DFT results

| crystal | symmetry | system | functional | remark | result |
|---|---|---|---|---|---|
| VNi12CuZn2 | P4/mmm | (114) surface | r²SCAN | - | r2SCAN-calculated energy of nondissociative adsorption of N₂ -0.63 eV |
| InGa₃N₃As | P3m1 | - | r²SCAN | - | min. optical phonon freq. at Γ (imag. as negative) 59.46 cm-1 |
| SrZrPt₂ | P4/mmm | - | r²SCAN | - | Im ε_inter at ħω = 3 eV 8.5; Im ε_inter at ħω = 5 eV 11 |
| SrCuHgF₆ | C2 | - | r2SCAN shifted to the HSE06 gap | - | photon energy at which the direct absorption coefficient reaches 1 μm⁻¹ 4.30 eV; computed absorption threshold measured from the band-gap energy 0.05 eV; photon energy at which the direct absorption coefficient reaches 10 μm⁻¹ 7.13 eV; linear absorption coefficient (direct transitions, 589 nm) 0.00 per μm; ideal solar cell efficiency for a 0.5 μm thick absorber with direct absorption only 0.0 % |
| K₂BaThTe₄ | P2/m | - | r2SCAN+rVV10 shifted to the HSE06 gap | - | computed absorption threshold measured from the band-gap energy 0.73 eV; photon energy at which the direct absorption coefficient reaches 10 μm⁻¹ 2.88 eV; linear absorption coefficient (direct transitions, 589 nm) 0.00 per μm; ideal solar cell efficiency for a 0.5 μm thick absorber with direct absorption only 8.4 % |
| Si-Zr-O-N glass (cation ratio Si:Zr = 89:11, N/(N+O) = 0.76) | - | - | r2SCAN+rVV10 | a learned potential made the glass; this method failed its lab check; its conductivities tend to be low | harmonic (Allen-Feldman) thermal conductivity at 600 K 1.46 W/m-K |
| V₂MoO₈(010)/Ge(110) junction | - | - | r2SCAN+rVV10 with HSE06 band edges | - | valence band offset Ev(V₂MoO₈) − Ev(Ge) -1.64 eV; conduction band offset Ec(V₂MoO₈) − Ec(Ge) -0.359 eV |
| ScNiIr | Imma | - | r²SCAN | - | density of states at the Fermi level with spin-orbit coupling 0.89 per eV per atom; atomization energy per atom with SOC 5.72 eV atom⁻¹ |
| ScNbNi2Sn2 | R3m | - | r²SCAN | - | absolute value of the nuclear quadrupole coupling constant of niobium 20.0 MHz; max. NQR freq. (Nb) 3.34 MHz |
| CaAgBi | P63/mmc | - | r2SCAN+rVV10 | - | Drude plasma energy ħΩ_p 0.78 eV; √⟨v_F²⟩ 3.82 ×10⁵ m/s; λ × ρ0 350 ×10⁻¹⁶ Ω m²; lowest free-carrier plasma energy 0.44 eV; max. plasma freq. 0.90 eV; ρ0λ along the best axis 272 ×10⁻¹⁶ Ω m² |
| (100)-oriented cubic Laves phase CaPd₂ surface | - | top layer a half-occupied layer of Ca, then 2 Pd | r²SCAN | - | E_vac − EF 3.43 eV |
| ZnTe | - | Ni migration by the interstitial mechanism, zinc-blende, charge 0 | RPA+ on HSE06's orbitals | this method missed its lab check | migration barrier in all three dimensions 0.40 eV |
| Sc₂CoSn₂ | I4₁/amd | - | r2SCAN+SOC | - | orbital contribution to the Co magnetic moment with spins oriented along the c axis 0.036 Bohr magnetons; local orbital moment on Co for spin quantisation along the a axis 0.044 Bohr magnetons |
| La8GaSb5 | I-4 | - | r2SCAN+rVV10 | - | Drude plasma energy ħΩ_p 1.79 eV; √⟨v_F²⟩ 1.96 ×10⁵ m/s; λ × ρ0 32.3 ×10⁻¹⁶ Ω m²; lowest free-carrier plasma energy 1.61 eV; max. plasma freq. 1.88 eV; ρ0λ along the best axis 30.0 ×10⁻¹⁶ Ω m² |
| Ru₂AlP | P2₁ | - | HSE06 | - | computed minimum vertical gap between the valence and conduction bands 0.69 eV |
| CaIn₂As₂ | R3̄m | - | r2SCAN+rVV10 | - | crystal density 5.26 g/cc; formation energy ΔEcp relative to the most competing phases -49 meV/atom; atomisation energy per atom 3.49 eV atom⁻¹ |
| BaCu₂Te₂ | Pnma | - | r²SCAN | - | one-dimensional root-mean-square displacement of copper at 0 K 5.5 pm; one-dimensional root-mean-square displacement of copper at room temperature 13.9 pm; one-dimensional root-mean-square displacement of tellurium at 0 K 3.9 pm; one-dimensional root-mean-square displacement of tellurium at room temperature 10.1 pm; one-dimensional root-mean-square displacement of barium at 0 K 4.1 pm; one-dimensional root-mean-square displacement of barium at room temperature 10.7 pm |
| KCu₄As₂ | R3̄m | - | r²SCAN | - | Cu–As nearest-neighbor distance 2.42 Å; K–As nearest-neighbor distance 3.36 Å |
| Ni9InGa2 | P4/mmm | - | r²SCAN | metallic, and in good metals electrons carry most of the heat | K/μ 2.30; speed of sound (longitudinal) 5.70 km/s; transverse elastic wave velocity vt 2.99 km/s; mean sound speed 3.34 km/s; θD 440 K; minimum lattice thermal conductivity 1.3 W/m-K |
| MnInVF₆ | C2 | - | r2SCAN+U | - | V–F nearest-neighbor distance 1.91 Å; Mn–F nearest-neighbor distance 2.11 Å; In–F nearest-neighbor distance 2.66 Å |
| V₂TeSe₃ | Pm | - | r2SCAN+rVV10 | - | orbital-resolved DOS at EF for V 3d (eV⁻¹ per V atom) 0.76; orbital-resolved DOS at EF for Te 5s (eV⁻¹ per Te atom) 0.009; orbital-resolved DOS at EF for Te 5p (eV⁻¹ per Te atom) 0.30; orbital-resolved DOS at EF for Se 4p (eV⁻¹ per Se atom) 0.18 |
| (110)-oriented YCr₄Al₈ surface | I4/mmm | top layer a half-occupied layer of Cr, then 2 Al | r²SCAN | - | mean of the two principal surface stresses (tension positive) 1.3 N/m |
| SrHfO₃(010)/SrTiO₃(110) junction, lattice match 4 | - | - | r2SCAN+rVV10 with HSE06 band edges | - | valence band offset Ev(SrHfO₃) − Ev(SrTiO₃) 0.0566 eV; conduction band offset Ec(SrHfO₃) − Ec(SrTiO₃) 2.46 eV |
| Ag₂HfCl₆ | P3̄1m | - | r2SCAN+rVV10 | - | in-plane electron effective mass m*ab 0.85 m0 |